Within MACE-MPA-0 (machine-learned potential), Co3Pt3Ni in R3m is found to have a volume of the unit cell (hexagonal axes, Z = 3) of 281.4 Å³ and a volume per atom of 13.40 Å³. Within r2SCAN+D3(BJ)-ATM, ScAuSnS4 in Imma is found to have a volume of the unit cell of 607.4 Å³, a number of formula units Z of 4 and a volume per atom of 21.69 Å³. Within DFT-HSE06, Zn3MoN4 in I-42m is found to have a volume of the unit cell (Z = 2) of 194.4 Å³ and a volume per atom of 12.15 Å³. Fe6SiGe2 in P-62m was studied in DFT-PBEsol, where its volume of the unit cell (Z = 1) equals 105.4 Å³ and its volume per atom equals 11.71 Å³. CsLiF2 in C2/c was studied in DFT-r2SCAN, where its volume of the unit cell equals 566.1 Å³ and its number of formula units Z equals 8. ZrCu2Hg in Fm-3m was studied in MACE-MPA-0 (machine-learned potential), where its volume of the unit cell (Z = 4) equals 264.7 Å³. Hf4AlN3 in P63/mmc was studied in SevenNet-l3i5 (machine-learned potential), where its volume of the unit cell (16 atoms) equals 222.3 Å³. Within DFT-r2SCAN, Ti3RhC in Cmcm is found to have a volume of the unit cell of 275.8 Å³, a number of formula units Z of 4 and a volume per atom of 13.79 Å³. RhAsS in P213 was studied in DFT-r2SCAN, where its volume of the unit cell equals 195.8 Å³, its number of formula units Z equals 4 and its volume per atom equals 16.32 Å³. Zr2Fe2Cu in C2/c was studied in PET-OMat-S (machine-learned potential), where its volume of the unit cell (Z = 4) equals 313.2 Å³. PbSn3Cl8 in Pm-3m was studied in r2SCAN+rVV10, where its volume of the unit cell equals 327.5 Å³, its number of formula units Z equals 1 and its volume per atom equals 27.29 Å³. MgPdAu2 in P4/mmm was studied in DFT-r2SCAN, where its volume of the unit cell equals 65.36 Å³ and its number of formula units Z equals 1.